Simulation summary

Formula, Symmetry, Functional, Result
film of tetragonal PtS (101) on monoclinic HfZrO4 (001) [ferroelectric hafnia (100)], -, r2SCAN+rVV10 with HSE06 band edges, valence band discontinuity ΔEv (positive if higher in PtS) 3.15 eV; conduction band discontinuity ΔEc (positive if higher in PtS) -1.00 eV
Ca7YPd8, Pmm2, r²SCAN, "phonon-limited resistivity at 300 K along the most conductive direction (r2SCAN, with any spin-orbit correction) 6.10 μΩ-cm"